Computed values

* Hf2Ir6B (space group Fm-3m, no. 225): DFT (r2SCAN) volume of the unit cell (Z = 4) 520.9 Å³, volume per atom 14.47 Å³
* InGaSeTe (space group P3m1, no. 156): PBE+D3(BJ) cell volume V (8 atoms) 237.3 Å³
* NaIn(TeO3)2 (space group Pbca, no. 61): r2SCAN+D3 unit cell volume 1186 Å³, number of atoms in the cell 80, volume per atom 14.83 Å³
* Pt3TlAs (space group P4mm, no. 99): r2SCAN+rVV10 cell volume 93.15 Å³, number of atoms in the cell 5
* Al3GaS3Se3 (space group R3, no. 146): DFT (r2SCAN) unit cell volume (hexagonal axes) 572.7 Å³, number of formula units Z 3
* MgPtPdSn (space group F-43m, no. 216): DFT (r2SCAN) unit cell volume (16 atoms) 267.8 Å³, volume per atom 16.73 Å³
* chalcopyrite silver gallium telluride: r2SCANh unit cell volume (Z = 4) 489.1 Å³
* TaW6 (space group I4/mmm, no. 139): PET-OMAD-S (machine-learned potential) unit-cell volume (14 atoms) 223.3 Å³
* CaGa15Sb15Te (space group R3m): r2SCAN+rVV10 volume of the conventional unit cell (hexagonal axes) 2817 Å³, number of atoms in the cell 96
* NaMgHBr2 (space group P2/m): PBE+D3(BJ) unit cell volume 104.4 Å³, number of atoms in the cell 5, volume per atom 20.88 Å³
* Na2SrCaCl6 (space group R3, no. 146): r2SCAN+rVV10 unit cell volume (hexagonal axes) 806.1 Å³, number of formula units Z 3
* iron trigallide (space group P4_2/mnm, no. 136): DFT (r2SCAN) conventional cell volume (Z = 4) 248.5 Å³
* HfZrMoNi (space group P4mm, no. 99): DFT (r2SCAN) unit cell volume 68.96 Å³, number of atoms in the cell 4, volume per atom 17.24 Å³
* hcp Al (space group P63/mmc): MACE-MPA-0 (machine-learned potential) unit cell volume 32.92 Å³, number of atoms in the cell 2
* K2Se (space group Pnma): DFT-LDA conventional cell volume (12 atoms) 374.3 Å³
* NbTiSi4 (space group F222, no. 22): DFT (PBE) unit cell volume (24 atoms) 347.2 Å³, volume per atom 14.47 Å³
* PbZrN2 (space group P3m1, no. 156): PBE+D3(BJ) cell volume V 78.24 Å³, number of atoms in the cell 4, volume per atom 19.56 Å³
* CsCd4P3 (space group R-3m, no. 166): DFT (PBEsol) unit cell volume (hexagonal axes) 606.7 Å³, number of formula units Z 3
* BaSrNi2Zn2Ge4 (space group C222, no. 21): hybrid DFT (HSE06) cell volume V 389.4 Å³, number of formula units Z 2
* NaMgSb (space group F-43m, no. 216): r2SCAN+rVV10 unit cell volume (12 atoms) 330.5 Å³
* cubic Laves phase YFe2: r2SCANh cell volume V 418.3 Å³, number of formula units Z 8
* La3MnN (space group P4/mmm): DFT (PBEsol) conventional cell volume (Z = 1) 113.4 Å³
* Ti3WRu4 (space group Pmmm): DFT (r2SCAN) volume of the unit cell (Z = 1) 116.1 Å³
* tetragonal barium titanate: MACE-MPA-0 (machine-learned potential) unit-cell volume 67.18 Å³, number of atoms in the cell 5